DFT results

Crystal & Space group & Method & Result \\
\hline
Nb3S5Te & Cm & HSE06+D3(BJ) & volume of the conventional unit cell 344.5 Å³; number of atoms in the cell 18 \\
Ti3Ag3S8 & R-3m & DFT-PBEsol & volume of the conventional unit cell (hexagonal axes, Z = 3) 809.6 Å³; volume per atom 19.28 Å³ \\
gallium monoarsenide (GaAs) & P63/mmc & GFN1-xTB (tight binding) & volume of the conventional unit cell (4 atoms) 79.19 Å³; volume per atom 19.80 Å³ \\
Sc6ZnTe2 & P-62m & r²SCAN+rVV10 & volume of the conventional unit cell 198.5 Å³; number of atoms in the cell 9 \\